Simulation summary

[r²SCAN] Pd21Ge8 (space group I41/a) (remark: without LO-TO splitting): highest-frequency Γ mode without LO–TO splitting = 244 cm^-1
[r²SCAN] YSc5Al4 (space group P4/mmm, #123): Y 4d orbital occupancy per atom = 2.2, normalized first moment of the occupied Y 4d projected density of states about EF = -0.96 eV, Sc 3d orbital occupancy per atom = 1.9, normalized first moment of the occupied Sc 3d projected density of states about EF = -1.65 eV, Al 3p orbital occupancy per atom = 2.4, normalized first moment of the occupied Al 3p projected density of states about EF = -2.64 eV
[HSE06] V4O5(AsO4)2 (space group P1, #1): theoretical Eg (direct) = 2.83 eV
[r²SCAN] Ta7Si (space group C2/m, #12): crystallographic density Dx = 15.42 g/cm^3, formation energy ΔEcp relative to the most competing phases = 29 meV atom⁻¹, crystal binding energy relative to isolated atoms = 7.76 eV per atom, DOS(EF) = 0.88 per eV per atom
[LDA] Pd3Tl2SeS (space group R3m): near-Fermi-level density of states (DOS, window half-width ≈ 0.2 eV) = 0.545 states/eV per atom
[r2SCAN+rVV10] N2SeS2O2 (space group C2/c, #15): magnetic moment per atom = 0.0 μB/atom
[r²SCAN] zinc-blende BAs, Zn diffusing interstitially, +2 charge state (remark: this method missed its lab check): activation energy for 3D migration = 1.44 eV
[r²SCAN] Pd4Te (101) surface (space group P-42_1c, #114), 7.9 Å film: mean distance to the closest neighbouring atom = 2.614 Å, geometric slab thickness excluding atomic radii = 7.858 Å, minimum interatomic distance = 2.484 Å